GGA-PBEsol gives Ga<sub>2</sub>NAs (R3m) a unit cell volume (hexagonal axes) of 204.2 Å³ and a number of atoms in the cell of 12.
GGA-PBEsol gives NbRuCN (P3m1) a unit cell volume of 41.71 Å³ and a number of atoms in the cell of 4.
HSE gives Cs<sub>2</sub>SnHgBr<sub>6</sub> (R-3) a unit cell volume (hexagonal axes) of 1125 Å³, a number of formula units Z of 3 and a volume per atom of 37.49 Å³.
GGA-PBEsol predicts that Sc2HfS4 (Cmmm) has a unit cell volume of 264.7 Å³ and a number of atoms in the cell of 14.
GGA-PBEsol predicts that TiSi<sub>2</sub>C<sub>3</sub> (Pmm2) has a unit cell volume of 134.3 Å³ and a number of formula units Z of 2.
r²SCAN predicts that TcO<sub>2</sub>F (Imma) has a unit cell volume of 220.2 Å³ and a number of formula units Z of 4.
r²SCAN predicts that CaLuMn<sub>4</sub>Si<sub>4</sub> (P4/mmm) has a unit cell volume of 167.4 Å³ and a number of formula units Z of 1.
GGA-PBEsol gives MnTiH<sub>6</sub> (R-3m) a unit cell volume (hexagonal axes) of 138.6 Å³ and a number of formula units Z of 3.
GGA-PBEsol gives CaGeN<sub>2</sub> (Pna2<sub>1</sub>) a unit cell volume of 215.2 Å³ and a number of formula units Z of 4.
r²SCAN gives L10 TiGa a unit cell volume (2 atoms) of 30.86 Å³.
r²SCAN gives La<sub>3</sub>ScO<sub>6</sub> (Ia-3) a unit cell volume (Z = 8) of 1331 Å³.
r²SCAN gives Sc<sub>6</sub>NiSi<sub>3</sub> (P6<sub>3</sub>/m) a unit cell volume (20 atoms) of 396.4 Å³.
PET-OMat-S (machine-learned potential) gives ordered Sn<sub>0.1</sub>Si<sub>0.4</sub>Ge<sub>0.5</sub> (R3m) a unit cell volume (hexagonal axes) of 701.5 Å³ and a number of atoms in the cell of 30.
r2SCAN+rVV10 predicts that Tl<sub>3</sub>LaCu<sub>2</sub>Se<sub>4</sub> (C2/m) has a unit cell volume of 539.6 Å³ and a number of atoms in the cell of 20.
GGA-PBEsol gives LaYCu<sub>2</sub>Hf<sub>4</sub>N<sub>8</sub> (Amm2) a unit cell volume of 387.1 Å³ and a number of atoms in the cell of 32.
r2SCAN+rVV10 gives h-barium titanium oxide a unit cell volume (Z = 6) of 392.7 Å³ and a volume per atom of 13.09 Å³.
r²SCAN gives ZnInAsTe (R3m) a unit cell volume (hexagonal axes, Z = 3) of 343.1 Å³.
r²SCAN gives SrNb2O6 (Amm2) a unit cell volume of 1242 Å³ and a number of atoms in the cell of 90.
MACE-MPA-0 (machine-learned potential) predicts that ZrTaGaC (P-3m1) has a unit cell volume of 125.4 Å³ and a number of formula units Z of 2.
HSE gives VPd<sub>7</sub> (Fm-3m) a unit cell volume of 480.5 Å³, a number of formula units Z of 4 and a volume per atom of 15.02 Å³.
rVV10 predicts that Zr<sub>3</sub>S<sub>4</sub>Te<sub>2</sub> (P3m1) has a unit cell volume of 232.1 Å³, a number of formula units Z of 1 and a volume per atom of 25.79 Å³.
PET-OMat-S (machine-learned potential) gives AgVSe2 (R-3m) (remark: not the ground state) a unit cell volume (hexagonal axes, Z = 3) of 240.0 Å³ and a volume per atom of 20.00 Å³.
PBE+rVV10L gives Zr<sub>3</sub>GeO<sub>8</sub> (C2/m) a unit cell volume (24 atoms) of 291.1 Å³.
GGA-PBEsol predicts that BAl<sub>3</sub>P<sub>3</sub>As (P3m1) has a unit cell volume of 150.2 Å³, a number of formula units Z of 1 and a volume per atom of 18.77 Å³.